Calculated properties

Within HSE12s, the (10-10) surface of hexagonal Nb2IrCo3 intermetallic (#194) (12.3 Å thick film) (remark: doubtful: it includes the strain energy of another functional's geometry) is found to have a surface energy per unit area of 2.75 J/m². The 193Ir Mössbauer parameters of hexagonal La3Ir2PtZn3 intermetallic (#189) was studied in r2SCAN meta-GGA, where its δ(Ir) relative to metallic Ir equals 2.29 mm/s. Within GGA-PBEsol, rhombohedral zinc indium tin oxide (ZnIn2SnO6) (#148) is found to have a formation enthalpy of -1.54 eV atom⁻¹. Mg on the Cu site in sinnerite (Cu6As4S9) (1a position with (x, y, z) = (0.85, 0.94, 0.61)) was studied in HSE06 hybrid DFT, where its (+/-) charge transition level above the VBM equals 0.54 eV and its (+/-) charge transition level below the CBM equals 0.57 eV. Within GGA-PBEsol, tetragonal beryllium mercury telluride (Be4HgTe5) (#119) is found to have a directionally averaged hole effective mass (harmonic mean) of 0.296 mₑ, a G_H of 31.67 GPa, a VRH Young's modulus of 79.97 GPa, an elastic stiffness coefficient c11 of 102.6 GPa and an elastic stiffness coefficient c12 of 22.20 GPa. Within r2SCAN+rVV10 shifted to the HSE06 gap, CaAl2Si2-type BaCd2As2 (P-3m1) is found to have a computed absorption onset relative to the band gap of 0.05 eV, an absorption threshold for vertical transitions at α = 10 μm⁻¹ of 1.95 eV, a direct contribution to the absorption coefficient at 589 nm of 12 per μm and a theoretical maximum power conversion efficiency of a 0.5 μm thick solar cell from direct absorption of 29.3 %. Within r2SCAN meta-GGA, monoclinic MoTeO6 (#7) is found to have a mean atomic volume of 12.3 Å3/atom. Within r2SCAN meta-GGA, SnTa2O6 (C2/m) is found to have a mean Bader atomic volume of tin of 19.8 Å3, a mean Bader atomic volume of tantalum of 9.7 Å3 and a mean Bader atomic volume of oxygen of 15.2 Å3. trigonal hafnium manganese antimonide (HfMnSb2) (#164) was studied in r2SCAN meta-GGA (remark: metallic, and in good metals electrons carry most of the heat), where its K/μ equals 1.60, its longitudinal wave velocity equals 3.83 km s⁻¹, its shear-wave speed c_s equals 2.24 km s⁻¹, its mean sound speed equals 2.48 km s⁻¹, its T_Debye equals 258 K and its minimum lattice thermal conductivity equals 0.56 W m⁻¹ K⁻¹. Within r2SCAN with spin–orbit coupling, orthorhombic C10H6OS2 (#19) is found to have a valence-band spin splitting Δ_v of 0.00 meV and a conduction-band spin splitting of 1 meV. monoclinic Pd5Au4 intermetallic (#12) was studied in r2SCAN meta-GGA, where its ⟨q_Bader⟩(Pd) equals 0.07 e and its ⟨q_Bader⟩(Au) equals -0.09 e. Within r2SCAN meta-GGA, orthorhombic CaAu3In3 intermetallic (#59) is found to have a formation enthalpy of -0.51 eV atom⁻¹. The XPS Ga 2p3/2 signal of tetragonal CuGa3P2Se2 (#115) was studied in HSE06 hybrid DFT, where its binding energy E_B (E_VBM = 0) equals 1114.16 eV. Within r2SCAN+rVV10, tetragonal sodium silver bromide (NaAg3Br4) (#121) is found to have a m_e* of 0.31 mₑ. Within r2SCAN+rVV10, the dicesium trisulfide (110) (Cmc21)/hafnium oxide (10-1) (P21/c) interface is found to have a work of separation per unit area of 0.56 J/m², a minimum distance across the interface d_min of 2.60 Å and an interfacial dipole energy of -0.98 eV. Within r2SCAN with spin–orbit coupling, orthorhombic rubidium silver magnesium sulfide (RbAgMgS2) (#67) is found to have a valence-band spin splitting Δ_v of 0.00 meV, an α (VB spin splitting) of 0.00 eV Å, a conduction-band spin splitting of 0.00 meV and a spin-splitting coefficient α_CB of 0.00 eV Å.